DFT results

Formula; Symmetry; Method; Remark; Result
TlCrP2O7; P21/c, monoclinic; r2SCAN+U; -; "cell volume 587.4 Å³; number of formula units Z 4"
BaAg2Au2Sb2; R-3m; r2SCAN+rVV10; -; "cell volume (hexagonal axes, Z = 3) 504.6 Å³; volume per atom 24.03 Å³"
EuAgSeF; P4/nmm, tetragonal; SevenNet-0 (machine-learned potential); -; "cell volume 161.7 Å³; number of atoms in the cell 8"
intermetallic Mg2Sc2Zr; I4/mmm, tetragonal; HSE06 hybrid DFT; -; cell volume (Z = 2) 236.0 Å³
intermetallic NbNi2; Immm, orthorhombic; r2SCAN meta-GGA; -; cell volume (6 atoms) 76.84 Å³
Cu2TiCl6; R3; rev-vdW-DF2; -; cell volume (hexagonal axes, Z = 3) 586.0 Å³
silver gallium oxide (AgGaO2); R3m, rhombohedral; DFT (PBE); -; cell volume (hexagonal axes, Z = 3) 145.8 Å³
mercury phosphide (HgP2); P63/mmc, hexagonal; BEEF-vdW; doubtful: it relaxed to a cell whose proportions differ from the given one's by over 8%; "cell volume 150.5 Å³; number of formula units Z 2"